First-principles data

CrNiC₂O₆ (#148) was studied in PET-OMat-S (machine-learned potential), where its volume of the unit cell (hexagonal axes) equals 295.8 Å³, its number of formula units Z equals 3 and its volume per atom equals 9.861 Å³.

Within DFT (r2SCAN), SrOs₂Ge₂ (#139) is found to have a volume of the unit cell (10 atoms) of 191.3 Å³ and a volume per atom of 19.13 Å³.

Ag₂PtI₃Br (#38) was studied in PET-OMat-S (machine-learned potential), where its volume of the unit cell equals 459.7 Å³ and its number of formula units Z equals 2.

Within PBE0, Ba₂₃Sr₆BeO₃₀ (#1) is found to have a volume of the unit cell of 1210 Å³ and a number of atoms in the cell of 60.

Within PET-OMat-S (machine-learned potential), MnFe₆Ni₇ (#123) is found to have a volume of the unit cell of 157.3 Å³ and a number of atoms in the cell of 14.

Cr₂Ni₅Rh (#139) was studied in DFT (r2SCAN) (remark: doubtful: the run may have ended in a false, metastable or unconverged electronic or spin state), where its volume of the unit cell (Z = 2) equals 183.9 Å³.

NaLiH₂ (#123) was studied in PW91, where its volume of the unit cell equals 46.06 Å³, its number of formula units Z equals 1 and its volume per atom equals 11.52 Å³.

Ca₄FeO₅ (#166) was studied in r2SCAN+rVV10, where its volume of the unit cell (hexagonal axes, Z = 6) equals 763.8 Å³.

Within r2SCAN+rVV10, KLi2Cu3As2 (R-3m) is found to have a volume of the unit cell (hexagonal axes) of 422.4 Å³ and a number of atoms in the cell of 24.

Within r2SCAN+U, K₂NiPuO₆ (#139) is found to have a volume of the unit cell of 258.2 Å³, a number of formula units Z of 2 and a volume per atom of 12.91 Å³.

Within MACE-MPA-0 (machine-learned potential), Sc₄ZrTaCo₆ (#139) is found to have a volume of the unit cell (Z = 2) of 366.7 Å³ and a volume per atom of 15.28 Å³.

A-type Y2O3 (P-3m1) was studied in DFT-PBEsol, where its volume of the unit cell equals 66.25 Å³ and its number of formula units Z equals 1.

Within PET-MAD-S 1.6 (machine-learned potential), AuCu3-type YTl₃ is found to have a volume of the unit cell of 106.1 Å³ and a number of formula units Z of 1.

Within DFT-PBEsol, Na3NiO2 (P42/mnm) is found to have a volume of the unit cell of 184.1 Å³, a number of formula units Z of 2 and a volume per atom of 15.34 Å³.

Within DFT (r2SCAN), LiAuS (#70) is found to have a volume of the unit cell (Z = 16) of 917.8 Å³.

Within DFT (r2SCAN), HfTiNi3W (R3m) is found to have a volume of the unit cell (hexagonal axes) of 254.1 Å³ and a number of atoms in the cell of 18.